triclinic Al<sub>2</sub>Be<sub>2</sub>Si<sub>2</sub>P<sub>5</sub>N (P1), -1.2% strain applied along the [100] axis; r2SCAN; longest N–X distance (X = first-shell neighbor) 2.011 angstrom; mean ε<sub>trans</sub> 0.238 %